Calculated properties

Sr3LaC2N4F5 (space group No. 8) was studied in DFT (r2SCAN), where its largest linear electro-optic coefficient equals 4.68 pm/V, its max. electro-optic FOM (n³r) equals 23.8 pm/V and its largest electro-optic n³r normalised to the permittivity along the field equals 2.19 pm/V.

Within DFT (r2SCAN), Y2Ni4AlSi3 (space group P-4m2) (+1.6% biaxial strain in the (001) plane) is found to have a strain-induced change in total energy of 4.378 meV/atom and a mean in-plane stress σ∥ (positive = tensile) of 3.035 GPa.

Electrons in the conduction band of orthorhombic dicalcium germanide was studied in r2SCAN+SOC (remark: The undoped crystal's own electrons and holes change the coefficient by 10 μV/K or more up to 10¹⁸ per cm³ at 600 K and up to 10¹⁹ at 900 K, and the second set's often at heavier doping and lower temperature too. Those values hang on the gap, and on giving electrons and holes the same relaxation time. r2SCAN usually makes a gap too narrow. HSE06 gives these bands a gap of 0.74 eV), where its thermopower at room temperature for a doping level of 1e+18 cm⁻³ equals -375 uV/K, its thermopower at room temperature for a doping level of 1e+19 cm⁻³ equals -188 uV/K, its thermopower at room temperature for a doping level of 1e+20 cm⁻³ equals -79 uV/K and its thermopower at room temperature for a doping level of 1e+21 cm⁻³ equals -38 uV/K.

In2SSe2 (space group No. 164) was studied in rev-vdW-DF2, where its V/N equals 25.1 Å³/atom.

ZnIrNb (space group No. 187) was studied in vdW-DF3-opt1, where its E_f equals -0.37 eV per atom.

Zr2RhAu (space group Amm2) was studied in DFT (r2SCAN), where its shear modulus equals 44.5 GPa, its elastic modulus equals 122 GPa, its Poisson coefficient equals 0.37, its crystal density equals 10.4 g/cm3, its bulk modulus B equals 152 GPa and its elastic anisotropy index Aᵁ equals 2.2.

a t-ZrO2(100)/KErTe2(10-11) stack was studied in r2SCAN+rVV10, where its W_sep equals 0.493 J m⁻², its shortest distance across the interface equals 2.79 Å and its dipole potential step across the interface equals 0.674 eV.

Ti2ZrScSb2 (space group No. 107) was studied in DFT (PBEsol), where its softest optical mode frequency at q = 0 (negative if unstable) equals 97.75 cm^-1.